Ga2BiAs (#160) by DFT-PBEsol -> lowest optical phonon frequency at Γ (imaginary shown as negative) 39.05 cm^-1, direction-averaged CLTE at room temperature 7.376 ppm/°C, α⊥c(300 K) 6.332 ppm/°C, αc at room temperature 9.464 ppm/°C, Grüneisen coefficient at a temperature of 300 K 0.776, heat capacity at constant pressure (300 K) 96.16 J/(mol K)
MgPdPt4Sb (#123) by DFT-r2SCAN -> E_above_hull 18 meV per atom, cohesive energy (E_coh) 4.97 eV/atom, DOS at the Fermi level 0.33 per eV per atom, unrenormalised electronic heat capacity coefficient 5.39 mJ/(mol K²), crystallographic density Dx 14.5 g/cm³, SOC-corrected formation energy -0.490 eV/atom